Computed values

WCr5 (Cmmm) / r²SCAN (remark: doubtful) / spin polarization ratio near the Fermi energy: -13.96 % / maximum local spin moment: 2.566 Bohr magnetons
MgMnAu2, (110) film, approximately 9 Å thick, with Cd on the outermost Mg sites / HSE03 (remark: doubtful) / spin polarization ratio near the Fermi energy: -16.86 %
Mn5AlSi4 (P4/mmm) / r²SCAN (remark: doubtful) / spin polarization ratio near the Fermi energy: -7.30 %
MnZnCd2In3 (C2/m) / vdW-DF / spin polarization ratio near the Fermi energy: -13.83 % / maximum local spin moment: 3.745 Bohr magnetons
Sc4HfTiIn6 (I4/mmm) / r²SCAN / spin polarization ratio near the Fermi energy: 16.84 %
HfVS4 (P-3m1), neutral Hf antisite on the vanadium site, 36-atom host supercell / rVV10 (remark: doubtful) / spin polarization ratio near the Fermi energy: 81.25 %
inverse Heusler Mn2CoGe (F-43m) / DFT-LDA (remark: doubtful: the average over energy may be far from the value at the Fermi level itself, and can even change the other way) / spin polarization ratio near the Fermi energy: 59.12 %
Hf2VCr2N5 (R3m) / GGA-PBEsol (remark: doubtful) / spin polarization ratio near the Fermi energy: -59.51 % / maximum local spin moment: 1.847 Bohr magnetons